Calculated properties

| compound | symmetry | case | theory | remark | S (300 K, doping 1e+18 cm⁻³) [μV/K] | S (300 K, doping 1e+19 cm⁻³) [μV/K] | S (300 K, doping 1e+20 cm⁻³) [μV/K] | S (300 K, doping 1e+21 cm⁻³) [μV/K] |
|---|---|---|---|---|---|---|---|---|
| ScCuSrSeS2 | Cmcm | CB electrons | r2SCAN + SOC | The undoped crystal's own electrons and holes change the coefficient by 10 μV/K or more up to 10¹⁸ per cm³ at 900 K, and the second set's often at heavier doping and lower temperature too. Those values hang on the gap, and on giving electrons and holes the same relaxation time. r2SCAN usually makes a gap too narrow. HSE06 gives these bands a gap of 1.68 eV | -501 | -306 | -132 | -41 |
| Re2MgSr4O12 | R-3m | CB electrons | r2SCAN + SOC | - | -717 | -518 | -321 | -133 |